{"compound": "Cs2WOBr3Cl2", "space_group": "Fmm2", "method": "r²SCAN", "unit cell volume [Å³]": 1174, "number of formula units Z": 4}
{"compound": "AlNb2C", "space_group": "R3m", "method": "r²SCAN", "unit cell volume (hexagonal axes) [Å³]": 174.5, "number of formula units Z": 3, "volume per atom [Å³]": 14.54}
{"compound": "InAgLiCl3", "space_group": "Imm2", "method": "MACE-MPA-0 (machine-learned potential)", "volume of the unit cell [Å³]": 300.9, "number of formula units Z": 2}
{"compound": "Ba3PN", "space_group": "Pnma", "method": "r²SCAN+rVV10", "volume of the unit cell (Z = 4) [Å³]": 573.8, "volume per atom [Å³]": 28.69}
{"compound": "Hf3Se5Te", "space_group": "Cm", "method": "PBE+D3(BJ)", "volume of the conventional unit cell [Å³]": 451.7, "number of formula units Z": 2}
{"compound": "MgSiN2", "space_group": "P-6m2", "method": "PW91", "conventional cell volume [Å³]": 54.16, "number of formula units Z": 1}
{"compound": "AgPdSc2", "space_group": "Immm", "method": "r²SCAN+D3(BJ)-ATM", "unit cell volume [Å³]": 149.0, "number of formula units Z": 2}
{"compound": "ordered Nb0.75Ta0.25Co3", "space_group": "R-3m", "method": "SevenNet-0 (machine-learned potential)", "unit cell volume (hexagonal axes, 48 atoms) [Å³]": 582.1}
{"compound": "Pr", "space_group": "Fm-3m", "method": "GGA-PBEsol", "conventional cell volume (4 atoms) [Å³]": 90.74, "volume per atom [Å³]": 22.68}
{"compound": "Au5Ta", "space_group": "Cmmm", "method": "SCAN+rVV10", "volume of the unit cell (12 atoms) [Å³]": 203.8}
{"compound": "InGa2AlP4", "space_group": "I-4", "method": "HSE06", "cell volume (16 atoms) [Å³]": 346.1}
{"compound": "BaZnC2N4", "space_group": "Pbca", "method": "r²SCAN", "cell volume V [Å³]": 978.6, "number of formula units Z": 8}
{"compound": "Zr6C5", "space_group": "C2/m", "method": "r²SCAN", "conventional cell volume [Å³]": 315.5, "number of atoms in the cell": 22}
{"compound": "orthorhombic GeS", "space_group": "Pnma", "method": "r²SCAN+D4", "cell volume V (8 atoms) [Å³]": 170.1, "volume per atom [Å³]": 21.26}
{"compound": "CuAgCo2", "space_group": "R-3m", "method": "GGA-PBEsol", "volume of the conventional unit cell (hexagonal axes, 12 atoms) [Å³]": 148.6}
{"compound": "orthorhombic CrBiO3", "method": "r²SCAN+U", "volume of the conventional unit cell (20 atoms) [Å³]": 233.2, "volume per atom [Å³]": 11.66}
{"compound": "YCaO2", "space_group": "R-3m", "method": "r²SCAN", "unit cell volume (hexagonal axes) [Å³]": 400.8, "number of formula units Z": 6}
{"compound": "Ti3ZrSi4", "space_group": "Pm", "method": "GGA-PBEsol", "unit cell volume [Å³]": 122.1, "number of formula units Z": 1}
{"compound": "Nb3HfSi4", "space_group": "Pm", "method": "LDA", "cell volume V (Z = 1) [Å³]": 122.0, "volume per atom [Å³]": 15.25}
{"compound": "Mn2AlB2 MAB phase", "space_group": "Cmmm", "method": "HSE06", "remark": "doubtful", "conventional cell volume [Å³]": 87.95, "number of atoms in the cell": 10, "volume per atom [Å³]": 8.795}
{"compound": "BN", "space_group": "Fmm2", "method": "r²SCAN+rVV10", "conventional cell volume (Z = 4) [Å³]": 71.28}
{"compound": "AlHf2N MAX phase", "method": "LDA", "unit cell volume [Å³]": 120.4, "number of atoms in the cell": 8}
{"compound": "GeSnO2", "space_group": "P4/nmm", "method": "rev-vdW-DF2", "unit-cell volume [Å³]": 129.0, "number of formula units Z": 2}
{"compound": "NbWO4", "space_group": "I-4m2", "method": "PET-MAD-S 1.6 (machine-learned potential)", "unit-cell volume (Z = 2) [Å³]": 136.1}